DFT results

crystal & space group & theory & remark & unit cell volume (Z = 1) [Å³] \\
\hline
trigonal BiHgAs & P3m1 & PET-OMat-S (machine-learned potential) & doubtful: it relaxed to a cell whose proportions differ from the given one's by over 8% & 88.89 \\